| formula | symmetry | case | functional | result |
|---|---|---|---|---|
| tetragonal VSrHO2 | P4/mmm, tetragonal | - | r2SCAN | vibrational entropy (50 K) 4.5 J/(mol K); vibrational entropy (100 K) 21.0 J/(mol K); vibrational entropy (200 K) 58.5 J/(mol K); vibrational entropy (298 K) 90.5 J/(mol K); vibrational entropy (600 K) 160.0 J/(mol K); vibrational entropy (1000 K) 218.5 J/(mol K) |
| tetragonal Co3Al3Pt2Ir4 | I4/mmm, tetragonal | - | PBEsol+DMFT | electronic heat capacity coefficient γ 56.38 mJ/(mol K²) |
| orthorhombic Ni5Fe | Cmmm, orthorhombic | - | r2SCAN | vibrational entropy (50 K) 6.0 J/(mol K); vibrational entropy (100 K) 36.6 J/(mol K); vibrational entropy (200 K) 106.2 J/(mol K); vibrational entropy (298 K) 158.4 J/(mol K); vibrational entropy (600 K) 258.0 J/(mol K); vibrational entropy (1000 K) 333.6 J/(mol K) |
| triclinic V3Sc2O8 | P-1, triclinic | - | r²SCAN+U | vibrational entropy (50 K) 5 J/(mol K); vibrational entropy (100 K) 32 J/(mol K); vibrational entropy (200 K) 120 J/(mol K); vibrational entropy (298 K) 204 J/(mol K); vibrational entropy (600 K) 396 J/(mol K); vibrational entropy (1000 K) 554 J/(mol K) |
| WPt5Zn4 | P4/mmm | - | r2SCAN | energy above hull 18 meV/atom; cohesive energy 4.77 eV/atom; states at Fermi level 0.28 per eV per atom; unenhanced Sommerfeld coefficient 6.5 mJ/(mol K²); density 16.39 g/cm³; formation energy with spin-orbit coupling -0.511 eV/atom |
| trigonal GdLa2Sb3 | P-3m1, trigonal | - | r²SCAN+rVV10 | energy above hull 6 meV/atom; cohesive energy 4.98 eV/atom; states at Fermi level 0.09 per eV per atom; unenhanced Sommerfeld coefficient 1.26 mJ/(mol K²); density 6.65 g/cm³; formation energy with spin-orbit coupling -1.464 eV/atom |
| orthorhombic Zr4CN | Imma, orthorhombic | - | r2SCAN | energy above hull 42 meV/atom; cohesive energy 6.89 eV/atom; states at Fermi level 0.41 per eV per atom; unenhanced Sommerfeld coefficient 5.76 mJ/(mol K²); density 6.43 g/cm³ |
| monoclinic NbNa3O4 | C2/m, monoclinic | - | r2SCAN | isochoric heat capacity (50 K) 20.8 J/(mol K); isochoric heat capacity (100 K) 68.0 J/(mol K); isochoric heat capacity (200 K) 131.2 J/(mol K); isochoric heat capacity (298 K) 160.0 J/(mol K); isochoric heat capacity (600 K) 188.0 J/(mol K); isochoric heat capacity (1000 K) 195.2 J/(mol K) |
| chalcopyrite CdSiAs2 | - | - | r²SCAN, quasi-harmonic to first order, at constant pressure, with the electrons' part, if any | heat capacity at constant pressure at 300 K by r2SCAN 91.2 J/(mol K) |
| hexagonal Pt2Fe | P-62m, hexagonal | - | r2SCAN | energy above hull 41 meV/atom; cohesive energy 5.61 eV/atom; states at Fermi level 0.55 per eV per atom; unenhanced Sommerfeld coefficient 3.93 mJ/(mol K²); density 17.08 g/cm³; formation energy with spin-orbit coupling -0.247 eV/atom |
| orthorhombic Al2PtCo3Ir2 | Pmmm, orthorhombic | +1% (001) biaxial strain | PBEsol+DMFT | electronic heat capacity coefficient γ 58.032 mJ/(mol K²) |
| orthorhombic LuTe3 | Cmcm, orthorhombic | - | r²SCAN+rVV10 | energy above hull 30 meV/atom; cohesive energy 3.96 eV/atom; states at Fermi level 0.20 per eV per atom; unenhanced Sommerfeld coefficient 1.88 mJ/(mol K²); density 7.96 g/cm³; formation energy with spin-orbit coupling -0.928 eV/atom |